Calculated properties

Cd5ZnS3Se3 in No. 156 was studied in SevenNet-l3i5 (machine-learned potential), where its bulk modulus B_0 equals 50 GPa.
ThOHBr in No. 166 was studied in HSE06+D3(BJ), where its calculated band gap equals 4.58 eV.